Calculated properties

Crystal; Symmetry; Method; Result
PbGaAlO4; P4/nbm; GGA-PBEsol; "unit cell volume 203.4 Å³; number of formula units Z 2"
Ca2Sc2AlSe6; C2/m; PET-MAD-S 1.6 (machine-learned potential); "unit cell volume 532.4 Å³; number of formula units Z 2"
Sn2Hf2S7Se; P3m1; PET-OMat-S+D3(BJ) (machine-learned potential); "volume of the conventional unit cell 270.4 Å³; number of formula units Z 1; volume per atom 22.53 Å³"
Mg2TiSn3O10; Cm; SevenNet-l3i5 (machine-learned potential); "unit cell volume 418.4 Å³; number of atoms in the cell 32"